We ran DFT-LDA on the neutral calcium vacancy (V_{Ca}) (next to 3 Al and 4 Si) in Al3Ca4Si [No. 25] (supercell of 32 atoms) and found that its electronic DOS in a window of about ±0.4 eV centered on the Fermi energy is 0.644 states/eV per atom.
When NbNiP2 [No. 194] is calculated with HSE, the electronic DOS in a window of about ±0.4 eV centered on the Fermi energy is 0.306 states/eV per atom.
We ran DFT-LDA on Au2NiGa [I4/mmm] and found that its electronic DOS in a window of about ±0.4 eV centered on the Fermi energy is 0.506 states/eV per atom.
When Y6AsP4Bi [No. 12] (uniaxial strain ε = -0.8% along [001]) is calculated with GGA-PBEsol, the electronic DOS in a window of about ±0.4 eV centered on the Fermi energy is 0.166 states/eV per atom, the ΔE vs. the undeformed cell is 0.509 meV per atom and the uniaxial stress (tension positive) is -0.874 GPa.
We ran TASK on Cr5B3 [No. 140] (applied [001]–[100] shear of +2.25%) and found that its electronic DOS in a window of about ±0.4 eV centered on the Fermi energy is 0.734 states/eV per atom.
We ran r²SCAN on the neutral gallium vacancy (V_{Ga}) (10-fold site) in Ga4PdRh2Y [No. 166] (supercell of 32 atoms) and found that its electronic DOS in a window of about ±0.4 eV centered on the Fermi energy is 0.402 states/eV per atom.
When the neutral silver vacancy (V_{Ag}) (4-fold site) in Zn4Ag3MgBa2 [No. 115] (supercell of 30 atoms) is calculated with HSE, the electronic DOS in a window of about ±0.4 eV centered on the Fermi energy is 0.505 states/eV per atom.
We ran BEEF-vdW on the neutral zinc vacancy (V_{Zn}) (site 1 of 3) in GaZn3Sr4 [No. 25] (supercell of 32 atoms) and found that its electronic DOS in a window of about ±0.4 eV centered on the Fermi energy is 0.830 states/eV per atom.
When a neutral Ba vacancy (14-fold site) in Ba4CaAl5Sn [P-6m2] (33-atom cell) is calculated with HSE, the electronic DOS in a window of about ±0.4 eV centered on the Fermi energy is 0.371 states/eV per atom.
We ran MS-PBEl on Rh3V [No. 166] and found that its electronic DOS in a window of about ±0.4 eV centered on the Fermi energy is 0.626 states/eV per atom.
We ran HSE on a neutral hafnium self-interstitial (Hf_{i}) in HfTe [No. 187] (supercell of 36 atoms) and found that its electronic DOS in a window of about ±0.4 eV centered on the Fermi energy is 0.245 states/eV per atom.
When PtTa4 [No. 69] is calculated with MS1, the electronic DOS in a window of about ±0.4 eV centered on the Fermi energy is 0.966 states/eV per atom.